Calculated properties

compound & space group & functional & remark & total magnetization [μB per formula unit] \\
\hline
Al$_{2}$Pd$_{3}$Sr & P6/mmm, no. 191 & DFT-r2SCAN & - & 0.00 \\
SiHF$_{3}$ & R3m, no. 160 & rev-vdW-DF2 & - & 0.00 \\
Ni$_{2}$La$_{2}$Ge & Immm, no. 71 & DFT-r2SCAN & - & 0.00 \\
κ-CoMo$_{4}$Hf$_{9}$ & - & DFT-PBE & - & 0.00 \\
HfNi2N & Cmcm & DFT-r2SCAN & the magnetic order is undecided & 0.97 \\
InPd$_{6}$Gd$_{2}$ & P$\bar{3}$m1, no. 164 & DFT-PBEsol & another spin order may be lower & 14.16 \\
B20 MnSi & P2$_{1}$3, no. 198 & r2SCAN0 & - & 0.0 \\
RhAl & P213 & DFT-r2SCAN & - & 0.00 \\
Mn4RhCo3 & I4/mmm & PBEsol+SOC & - & 16.17 \\
AlB2-type CrB2 & P6/mmm & PBEsol+SOC & other calculations of this phase find no net moment & 0.67 \\
Zr6Sn16TaTcO48 & P-31m & DFT-r2SCAN & - & 0.00 \\
NbZr$_{2}$B$_{6}$ & P6/mmm, no. 191 & DFT-r2SCAN & - & 0.00 \\
MnFeGa2 & R-3m & DFT-r2SCAN & - & 0.00 \\
AuCdCsSe$_{2}$ & Cmme, no. 67 & r2SCAN+rVV10 & - & 0.00 \\
Zn$_{2}$GeS$_{4}$ & I$\bar{4}$2m, no. 121 & B3LYP & - & 0.00 \\
CrCsTe$_{2}$ & R3m, no. 160 & DFT (LDA) & other calculations of this phase find no net moment & 3.0 \\